Simulation summary

HSE gives LiIrS2 (R-3m, rhombohedral) a density of 6.826 g/cm^3, an average nearest-neighbor distance of 2.459 angstrom, a unit-cell parameter a of 3.589 angstrom, a lattice constant c of 17.23 angstrom and a mean Ir-site bond distance (CN = 6) of 2.388 angstrom.

r2SCAN+rVV10 gives HgCd2Te3 (Cc, monoclinic) a density of 6.45 g/cm^3, an energy above the convex hull of competing phases of 4 meV/atom and a cohesive energy of 2.20 eV atom⁻¹.

r²SCAN gives Mg2AsCl (P4/mmm) a density of 3.277 g/cm^3, an average nearest-neighbor distance of 2.592 angstrom, a unit-cell parameter a of 3.942 angstrom, a lattice constant c of 5.183 angstrom and a mean Mg-site bond distance (CN = 6) of 2.722 angstrom.

r²SCAN gives Hf12Zr4CN15 (P-3m1, trigonal) (non-spin-polarized) a density of 12.01 g/cm^3, a cohesive energy of 7.45 eV atom⁻¹ and a density of states at the Fermi level of 0.197 per eV per atom.

In experiments on Fe2P (P-62m), the density is 6.91 g/cm³ (barringerite, hexagonal). r²SCAN predicts that diiron phosphide (Fe2P) (P-62m, hexagonal) has a density of 7.21 g/cm^3, an energy above the convex hull of competing phases of 19 meV/atom, a cohesive energy of 4.54 eV atom⁻¹ and a density of states at the Fermi level of 0.45 per eV per atom.

r2SCAN+rVV10 gives amorphous Hf0.55La0.39Zr0.06O1.81 (remark: a learned potential made the glass) a density of 7.943 g/cm^3, a Young's modulus E of 117.790 GPa, a ⟨CN_cation⟩ of 6.637, a bond length averaged over all bonds of 2.276 angstrom and a formation energy of -3.763 eV atom⁻¹.

r²SCAN gives Li3Ti3Nb5Co8Si8 (Amm2, orthorhombic) a density of 6.13 g/cm^3, an energy above the convex hull of competing phases of 46 meV/atom and a cohesive energy of 5.27 eV atom⁻¹.

r²SCAN gives Cs2KPb3Po(CO3)2F3 (P3m1, trigonal) a density of 5.72 g/cm^3, an energy above the convex hull of competing phases of 29 meV/atom and a cohesive energy of 4.47 eV atom⁻¹.

r²SCAN gives Y3Si2 (Cmmm) a density of 4.36 g/cm^3, an energy above the convex hull of competing phases of 137 meV/atom, a cohesive energy of 5.01 eV atom⁻¹ and a density of states at the Fermi level of 0.58 per eV per atom.

r²SCAN gives YPd4Au7 (P-1, triclinic) a density of 15.19 g/cm^3, an energy above the convex hull of competing phases of 33 meV/atom, a cohesive energy of 4.04 eV atom⁻¹ and a density of states at the Fermi level of 0.32 per eV per atom.

r2SCAN+rVV10 gives amorphous ZnSnOx (Zn:Sn = 71:29) (remark: a learned potential made the glass) a density of 6.10 g/cm^3.

r2SCAN+rVV10 predicts that amorphous silicon aluminum oxynitride (Si0.82Al0.18O0.378N1.021) (remark: a learned potential made the glass) has a density of 2.928 g/cm^3, a Young's modulus E of 199.183 GPa, a ⟨CN_cation⟩ of 4.027, a bond length averaged over all bonds of 1.745 angstrom and a formation energy of -1.561 eV atom⁻¹.

r²SCAN gives DyFe4Ge2 (P4_2/mnm, tetragonal) a density of 8.33 g/cm^3.

r²SCAN predicts that RhTi7(CO3)16 (P-1) has a density of 2.83 g/cm^3, an energy above the convex hull of competing phases of 63 meV/atom and a cohesive energy of 5.97 eV atom⁻¹.

r2SCAN+rVV10 gives amorphous Te0.7Se0.24Sb0.06 (remark: a learned potential made the glass) a density of 5.543 g/cm^3, a Young's modulus E of 18.218 GPa, a ⟨CN⟩ of 2.277, a bond length averaged over all bonds of 2.753 angstrom and a formation energy of 0.079 eV atom⁻¹.

optB86b-vdW predicts that SbS (P-3m1, trigonal) has a density of 5.02 g/cm^3, an energy above the convex hull of competing phases of 53 meV/atom and a density of states at the Fermi level of 0.07 per eV per atom.

r²SCAN gives MnCoCuGe2 (Pmma, orthorhombic) a density of 7.94 g/cm^3, an energy above the convex hull of competing phases of 60 meV/atom, a cohesive energy of 4.01 eV atom⁻¹ and a density of states at the Fermi level of 0.39 per eV per atom.

r²SCAN predicts that Sc3Rh2Pt7 (P4/mmm, tetragonal) has a density of 15.22 g/cm^3, an energy above the convex hull of competing phases of 9 meV/atom, a cohesive energy of 6.25 eV atom⁻¹ and a density of states at the Fermi level of 0.74 per eV per atom.

a learned potential gives amorphous As25Si16Ga12Te33.8Se13.2 a density of 4.536 g/cm^3, an atomic density of 32.075 atoms/nm³ and a ⟨r⟩ of 2.912.

r²SCAN predicts that Ga7BN8 (Cm, monoclinic) has a density of 5.98 g/cm^3, an energy above the convex hull of competing phases of 136 meV/atom and a cohesive energy of 4.63 eV atom⁻¹.

r²SCAN gives TlSr2LaHf2Zr2O12 (P1, triclinic) a density of 7.45 g/cm^3, an energy above the convex hull of competing phases of 37 meV/atom and a cohesive energy of 6.84 eV atom⁻¹.

r²SCAN gives CaIrAl2 (Cmcm, orthorhombic) a density of 5.92 g/cm^3, an energy above the convex hull of competing phases of 23 meV/atom, a cohesive energy of 4.87 eV atom⁻¹ and a density of states at the Fermi level of 0.43 per eV per atom.

r²SCAN predicts that MnCoAl2 (I4/mmm, tetragonal) has a density of 5.56 g/cm^3, an energy above the convex hull of competing phases of 80 meV/atom, a cohesive energy of 4.14 eV atom⁻¹ and a density of states at the Fermi level of 0.40 per eV per atom.

r²SCAN gives AgAl2Si2As5 (C2) a density of 4.39 g/cm^3, an energy above the convex hull of competing phases of 48 meV/atom and a cohesive energy of 3.64 eV atom⁻¹.